PBEsol+DMFT run on cubic WIrCoCu (F-43m), under 2 GPa finished: largest screened d-shell local moment in the paramagnetic phase = 0.652 μ_B, largest instantaneous d-electron local moment = 1.537 μ_B, effective mass enhancement = 1.756
PBEsol+DMFT run on rhombohedral PdCuO2 (R-3m) finished: largest screened d-shell local moment in the paramagnetic phase = 0.704 μ_B, largest instantaneous d-electron local moment = 1.126 μ_B, effective mass enhancement = 2.334